{"formula": "Au4ZnAl2", "sg": "Pbam", "xc": "r²SCAN", "magnitude of e²qQ/h at the Al site [MHz]": 2.34, "maximum aluminum nuclear quadrupole resonance (NQR) frequency [MHz]": 0.633}